At the r2SCAN shifted to the HSE06 gap+SOC level, Bi4O4Se3 (space group Amm2) shows a computed absorption edge offset above Eg of 0.52 eV, a direct optical absorption onset E_onset at 10 μm⁻¹ of 1.96 eV, a direct optical absorption coefficient α at λ = 589 nm of 18 per μm and a η_max of an ideal 0.5 μm thick solar cell (direct transitions only) of 15.6 %.
At the r2SCAN+U shifted to the HSE06 gap level, CrSnRuO6 (space group P4_2nm) shows a computed absorption edge offset above Eg of 0.16 eV, a direct optical absorption onset E_onset at 10 μm⁻¹ of 1.93 eV, a direct optical absorption coefficient α at λ = 589 nm of 13 per μm and a η_max of an ideal 0.5 μm thick solar cell (direct transitions only) of 27.4 %.
According to r2SCAN+rVV10 shifted to the HSE06 gap, Cs2CuCdCl6 (space group I4/mmm) has a computed absorption edge offset above Eg of 0.17 eV, a direct optical absorption onset E_onset at 10 μm⁻¹ of 2.88 eV, a direct optical absorption coefficient α at λ = 589 nm of 0.00 per μm and a η_max of an ideal 0.5 μm thick solar cell (direct transitions only) of 10.9 %.
At the r2SCAN shifted to the HSE06 gap level, CsCrOsO6 (space group P312) shows a computed absorption edge offset above Eg of 0.05 eV and a direct optical absorption onset E_onset at 10 μm⁻¹ of 1.65 eV.
At the r2SCAN shifted to the HSE06 gap level, GeSi15 (space group P1) shows a computed absorption edge offset above Eg of 1.84 eV, a direct optical absorption onset E_onset at 10 μm⁻¹ of 3.18 eV, a direct optical absorption coefficient α at λ = 589 nm of 0.061 per μm and a η_max of an ideal 0.5 μm thick solar cell (direct transitions only) of 3.1 %.
At the r2SCAN+rVV10 shifted to the HSE06 gap level, Rb3Bi3ZrS8 (space group R-3m) shows a computed absorption edge offset above Eg of 0.34 eV, a direct optical absorption onset E_onset at 10 μm⁻¹ of 2.85 eV, a direct optical absorption coefficient α at λ = 589 nm of 0.00 per μm and a η_max of an ideal 0.5 μm thick solar cell (direct transitions only) of 6.3 %.
At the r2SCAN shifted to the HSE06 gap level, Li2Ti2CoRhSn2 (space group P-4m2) shows a computed absorption edge offset above Eg of 0.46 eV, a direct optical absorption onset E_onset at 10 μm⁻¹ of 1.86 eV, a direct optical absorption coefficient α at λ = 589 nm of 61 per μm and a η_max of an ideal 0.5 μm thick solar cell (direct transitions only) of 19.4 %.
At the r2SCAN+rVV10 shifted to the HSE06 gap level, CoSeCl (space group P3m1) shows a computed absorption edge offset above Eg of 0.51 eV, a direct optical absorption onset E_onset at 10 μm⁻¹ of 2.97 eV, a direct optical absorption coefficient α at λ = 589 nm of 0.00 per μm and a η_max of an ideal 0.5 μm thick solar cell (direct transitions only) of 4.5 %.
At the r2SCAN+U shifted to the HSE06 gap level, AgMoF6 (space group P-1) shows a computed absorption edge offset above Eg of 0.22 eV, a direct optical absorption onset E_onset at 10 μm⁻¹ of 2.65 eV, a direct optical absorption coefficient α at λ = 589 nm of 0.89 per μm and a η_max of an ideal 0.5 μm thick solar cell (direct transitions only) of 17.9 %.
At the r2SCAN shifted to the HSE06 gap level, RbSr2CdF8 (space group Pmmm) shows a computed absorption edge offset above Eg of 0.51 eV, a direct optical absorption onset E_onset at 10 μm⁻¹ of 5.61 eV, a direct optical absorption coefficient α at λ = 589 nm of 0.00 per μm and a η_max of an ideal 0.5 μm thick solar cell (direct transitions only) of 4.4 %.
At the r2SCAN shifted to the HSE06 gap level, Li3LaSm2Se6 (space group C2/m) (remark: 4f levels left out) shows a computed absorption edge offset above Eg of 0.92 eV, a direct optical absorption onset E_onset at 10 μm⁻¹ of 3.28 eV, a direct optical absorption coefficient α at λ = 589 nm of 0.00 per μm and a η_max of an ideal 0.5 μm thick solar cell (direct transitions only) of 2.2 %.
At the r2SCAN+U shifted to the HSE06 gap level, Fe4O3F5 (space group Cmcm) shows a computed absorption edge offset above Eg of 0.04 eV, a direct optical absorption onset E_onset at 10 μm⁻¹ of 1.62 eV, a direct optical absorption coefficient α at λ = 589 nm of 0.22 per μm and a η_max of an ideal 0.5 μm thick solar cell (direct transitions only) of 14.2 %.